{"compound": "Cu3Au5", "space_group": "No. 65", "method": "r2SCAN", "N(EF) with SOC [per eV per atom]": 0.29}
{"compound": "Ca2Co3Ag", "space_group": "R-3m", "method": "HSE06", "E_form [eV atom⁻¹]": -0.1}
{"compound": "PtAu3", "space_group": "No. 166", "method": "WC", "DOS within ~0.4 eV of EF [states/eV per atom]": 0.396}
{"compound": "Zr2CuAl", "space_group": "No. 123", "method": "PBEsol", "E_form [eV atom⁻¹]": -0.3}
{"compound": "Li3VCl6", "space_group": "No. 5", "method": "r2SCAN+U shifted to the HSE06 gap", "refractive index (589 nm, 7° from c)": 1.79, "n(589 nm) nearly ⊥ bc": 1.81, "n (E ∥ b, λ = 589 nm)": 1.83}
{"compound": "Tl3ThSb3Se8", "space_group": "No. 166", "method": "r2SCAN+rVV10", "energy above the convex hull [meV per atom]": 33, "E_coh per atom [eV atom⁻¹]": 3.58, "crystallographic density Dx [g/cc]": 6.76, "formation energy per atom including spin-orbit coupling [eV atom⁻¹]": -0.654}
{"compound": "Ca3Pd2Sb2", "space_group": "No. 57", "method": "r2SCAN", "Ca-3d N(EF) per eV per Ca atom": 0.15, "Pd-4d N(EF) per eV per Pd atom": 0.11, "Sb-5s N(EF) per eV per Sb atom": 0.008, "Sb-5p N(EF) per eV per Sb atom": 0.15}
{"compound": "Ca4MgAg3", "space_group": "No. 123", "method": "r2SCAN", "real dielectric function ε1(633 nm)": -6.8, "ε2 at 633 nm": 7.0}
{"compound": "cadmoselite (CdSe)", "system": "r2SCAN+rVV10 optimized structure", "method": "RPA", "E_form [eV atom⁻¹]": -0.7, "experiment": "formation enthalpy -136 kJ/mol (α (hexagonal), 298 K)"}
{"compound": "ordered Cd0.2Hg0.8Se0.4Te0.6", "space_group": "No. 119", "system": "(100)-oriented surface, d_slab = 9.0 Å", "method": "PBEsol", "surface energy [J m⁻²]": 0.2}
{"compound": "BaFeCr2O8", "space_group": "No. 12", "method": "r2SCAN+U", "electron effective mass [m_0]": 1.70}
{"compound": "RbAgMoCl6", "space_group": "P312", "method": "r2SCAN+U+rVV10", "EFG Vzz (Mo) [×10²¹ V/m²]": 13.8, "asymmetry parameter of the electric field gradient at Mo": 0.00, "modulus of the molybdenum nuclear quadrupole coupling e²Qq/h [MHz]": 7.34, "max. NQR freq. (Mo) [MHz]": 2.20, "EFG Vzz (Cl) [×10²¹ V/m²]": 10.9, "asymmetry parameter of the electric field gradient at Cl": 0.64}